DFT results

AgRuY4 in No. 216 by r2SCAN (remark: metallic, and in good metals electrons carry most of the heat) → bulk over shear modulus 3.19, longitudinal sound speed 3.72 km/s, transverse sound speed 1.75 km/s, mean sound speed 1.97 km/s, Debye temperature 199 K, minimum lattice thermal conductivity 0.46 W/(m K)
SrRa4O5 in No. 87 by PBEsol → hole mass (harmonic mean over directions) 0.899 m_e, shear modulus (Hill average) 34.26 GPa, Young's modulus (Hill average) 88.29 GPa, elastic constant C11 120.2 GPa, elastic constant C12 48.35 GPa
RbMgMoCl6 in P312 by r2SCAN+U+rVV10 → energy above hull 14 meV/atom, density 2.67 g/cm³
SnAg4Au in No. 12 by PBEsol → volume 18 Å³/atom